First-principles data

* Ag₃Al₂Sc (space group P6₃/mmc, No. 194), neutral C interstitial (Cᵢ), 36-atom host supercell, chemical potentials taken from the elemental phases: PBEsol energy of formation 0.94 eV
* F₈Na₂SnTi (space group Cmmm, No. 65): r2SCAN energy above the convex hull 91 meV atom⁻¹, atomization energy per atom 4.54 eV per atom, density 3.41 g/cc, heat of formation with spin-orbit effects included -3.107 eV per atom
* AlInNi₂Pd₂Ti₂ (space group P4̄m2, No. 115): r2SCAN λ_dip (reflectance) 670 nm, dip reflectance 46 %
* copper manganese arsenide (space group Pnma, No. 62): r2SCAN EFG tensor eigenvalue V_zz for Mn -1.73 ×10²¹ V/m², (V_xx − V_yy)/V_zz at the Mn site 0.31, Mn quadrupolar coupling constant C_Q (absolute value) 13.8 MHz, position of the highest-frequency peak in the manganese NQR spectrum 4.06 MHz, EFG tensor eigenvalue V_zz for Cu -0.54 ×10²¹ V/m², (V_xx − V_yy)/V_zz at the Cu site 0.29
* Fe2AlS4 (space group Fd-3m), double counting: fixed, bands: r2scan, kelvin: 600, wavelength: 5000: r2SCAN+DMFT at 600 K with no U on the anions and a fixed double counting, paramagnetic, from the conductivity under 0.5 eV DMFT plasma frequency from the optical conductivity below 0.5 eV 1.65 eV
* BiMgO₁₂P₃Ti (space group R3c, No. 161): HSE06 computed band gap 3.08 eV
* RbTmS₂ (0001) [R3̄m] covered by InGaO₃ (101̄0) [P6₃/mmc]: r2SCAN+rVV10 ideal work of separation (W_sep) 0.316 J/m2, closest atomic contact across the interface 3.04 Å, interfacial dipole energy 2.60 eV
* LaMgPd (space group P6̄2m, No. 189): r2SCAN modulus of elasticity in shear 20.9 GPa, Young's modulus 56.4 GPa, Poisson coefficient 0.35, density 6.21 g/cc, bulk modulus B 62.4 GPa, A^U 0.42
* Al₆Ge₅ (space group R3̄c, No. 167): r2SCAN with spin–orbit coupling (remark: The undoped crystal's own electrons and holes change the coefficient by 10 μV/K or more up to 10¹⁸ per cm³ at 600 K and up to 10¹⁹ at 900 K, and the second set's often at heavier doping and lower temperature too. Those values, of which some even have their sign reversed, hang on the gap, and on giving electrons and holes the same relaxation time. r2SCAN usually makes a gap too narrow. HSE06 gives these bands a gap of 0.78 eV) Seebeck coefficient along a at zero doping and T = 600 K -129 uV/K, Seebeck coefficient along a at zero doping and T = 900 K -104 uV/K, thermopower S (undoped, c direction, 300 K) -985 uV/K, thermopower S (undoped, c direction, 600 K) -419 uV/K, thermopower S (undoped, c direction, 900 K) -160 uV/K
* Ag₂BaSe₄Si (space group I4̄2m, No. 121), hole transport: r2SCAN with spin–orbit coupling (remark: The undoped crystal's own electrons and holes change the coefficient by 10 μV/K or more up to 10¹⁸ per cm³ at 900 K, and the second set's often at heavier doping and lower temperature too. Those values hang on the gap, and on giving electrons and holes the same relaxation time. r2SCAN usually makes a gap too narrow. HSE06 gives these bands a gap of 1.21 eV) thermoelectric power (TEP) at 900 K with doping of 1e+18 per cubic centimetre 404 uV/K, thermoelectric power (TEP) at 900 K with doping of 1e+19 per cubic centimetre 341 uV/K, thermoelectric power (TEP) at 900 K with doping of 1e+20 per cubic centimetre 164 uV/K, thermoelectric power (TEP) at 900 K with doping of 1e+21 per cubic centimetre 79 uV/K
* BiGaO₇SbY (space group Ima2, No. 46): HSE06 computed minimum direct band gap 4.88 eV
* zinc-blende indium(III) phosphide (space group F4̄3m, No. 216), pair made of a Se atom occupying a P lattice site and a H interstitial (Se_P–Hᵢ): HSE06 (remark: shallow levels aren't counted) most positive stable charge state 2 e, lower limit of the stable charge-state range 0 e